{"formula": "BaMnTeO6", "sg": "P312", "xc": "r2SCAN", "remark": "the magnetic order is undecided", "net magnetic moment μ [μB per atom]": 0.33}
{"formula": "diamond cubic Si", "sg": "Fd-3m", "case": "Te_Si-F_i complex", "xc": "HSE06", "remark": "shallow levels aren't counted", "highest stable charge state q_max [e]": 1, "lowest stable charge state q_min [e]": 0}
{"formula": "AcAg2BSe4", "sg": "I222", "xc": "r2SCAN", "electron effective mass me* along the c direction [mₑ]": 0.36, "electron effective mass along a [mₑ]": 0.55, "me* along b [mₑ]": 0.70}
{"formula": "Hf4N2O5", "sg": "I4cm", "xc": "TASK", "me* [mₑ]": 0.81}
{"formula": "Ba2MnTeSe2", "sg": "Pnma", "xc": "r2SCAN+rVV10 shifted to the HSE06 gap", "computed E_onset − Eg [eV]": 0.61, "direct optical absorption onset E_onset at 10 μm⁻¹ [eV]": 3.16, "direct absorption coefficient at 589 nm [per μm]": 0.00, "limiting efficiency of a 0.5-micrometre-thick solar cell based on the direct absorption spectrum [%]": 6.0}
{"formula": "monoclinic MoO2", "xc": "r2SCAN", "bulk modulus B [GPa]": 279}
{"formula": "PtCrRhO6", "sg": "P-31c", "xc": "r2SCAN", "bulk modulus B [GPa]": 240}
{"formula": "CaY2Pd2", "sg": "P4/mbm", "xc": "r2SCAN", "shear modulus μ [GPa]": 15.7, "elastic modulus (E) [GPa]": 43.6, "transverse contraction ratio": 0.39, "crystallographic density Dx [g cm⁻³]": 5.87, "modulus of hydrostatic compression [GPa]": 66.9, "universal anisotropy index A^U": 0.62}
{"formula": "SnO(SO4)", "sg": "C2/c", "case": "(010) slab, terminated by 2 O, with S, 2 O, O and 2 Sn beneath, from the bulk band edges", "xc": "HSE06", "surface electron affinity (EA) [eV]": 7.21}
{"formula": "PbCuAgGeS3Se", "sg": "P1", "xc": "r2SCAN", "lowest q = 0 optical phonon frequency ν_opt (minus sign if imaginary) [cm^-1]": 14.73}
{"formula": "Li2CeThSe4", "sg": "P2/m", "xc": "r2SCAN", "N(EF) with SOC [per eV per atom]": 0.55}
{"formula": "La7In", "sg": "Fm-3m", "xc": "r2SCAN", "5d orbital population per La atom (occupied states)": 2.3, "occupied La 5d band center relative to the Fermi level [eV]": -0.98, "4f orbital population per La atom (occupied states)": 0.1, "occupied La 4f band center relative to the Fermi level [eV]": -0.61, "5s orbital population per In atom (occupied states)": 1.2, "occupied In 5s band center relative to the Fermi level [eV]": -5.29}
{"formula": "ZnGa2STe2Se", "sg": "P1", "case": "ε_biax = -1.6% in the (100) plane", "xc": "PBEsol", "lowest q = 0 optical phonon frequency ν_opt (minus sign if imaginary) [cm^-1]": 63.65}
{"formula": "Ni14RhGa", "sg": "Amm2", "xc": "r2SCAN", "PDOS(EF) of nickel 3d orbitals per eV per atom of Ni": 1.13, "PDOS(EF) of rhodium 4d orbitals per eV per atom of Rh": 0.70, "PDOS(EF) of gallium 4s orbitals per eV per atom of Ga": 0.12, "PDOS(EF) of gallium 4p orbitals per eV per atom of Ga": 0.18}
{"formula": "Sr5Ge3/AlAs (110) interface", "xc": "r2SCAN", "interfacial energy σ [J m⁻²]": 0.01}
{"formula": "orthorhombic FeSi2", "case": "(100) slab, Fe-terminated, with 4 Si beneath", "xc": "r2SCAN", "surface energy per unit area [J m⁻²]": 2.69}
{"formula": "Hg2CdTe2Se", "sg": "Cmc21", "xc": "HSE06", "computed lowest direct bandgap [eV]": 0.48, "computed electronic band gap Eg with SOC included [eV]": 0.24, "computed direct gap Eg,dir with spin-orbit coupling included [eV]": 0.24}
{"formula": "CsBrCl2", "sg": "P63/mmc", "xc": "PBEsol", "computed Eg [eV]": 2.57}
{"formula": "KAu4Sn6", "sg": "Fddd", "xc": "r2SCAN", "lightness (L*)": 84, "CIE 1976 a* coordinate": 1, "color parameter b*": 3, "CIELAB chroma C*": 3}
{"formula": "AlAsSiSe", "sg": "P3m1", "case": "+2% [11-20] uniaxial strain", "xc": "HSE06+D3", "average volume per atom [Å³ per atom]": 24.5}
{"formula": "LiCaBr3Cl2", "sg": "Pnma", "case": "gap: HSE06, wavelength: 589, thickness: 500", "xc": "r2SCAN with independent particles and HSE06's gap, at 589 nm", "refractive index n at 589 nm (below the direct band gap)": 2.38, "refractive-index anisotropy Δn at 589 nm (when below the direct energy gap)": 1.631}
{"formula": "Ba4Nd4Zn3PtO15", "sg": "P63mc", "xc": "HSE06", "remark": "4f levels left out", "computed lowest direct bandgap [eV]": 4.30}
{"formula": "MgO", "sg": "Fm-3m", "case": "Na on Mg's site", "xc": "r2SCAN with HSE06 band edges", "remark": "further charges may be stable", "(0/1−) thermodynamic transition level above the valence band edge [eV]": 1.17, "(0/1−) thermodynamic transition level below the conduction band edge [eV]": 5.37}
{"formula": "CdSi(As1−xPx)2 (x = 0.625)", "sg": "I-42d", "case": "randomly substituted solid solution", "xc": "r2SCAN", "average cadmium–arsenic nearest-neighbour (NN) separation [angstrom]": 2.64, "average cadmium–phosphorus nearest-neighbour (NN) separation [angstrom]": 2.58, "average silicon–arsenic nearest-neighbour (NN) separation [angstrom]": 2.35, "average silicon–phosphorus nearest-neighbour (NN) separation [angstrom]": 2.26}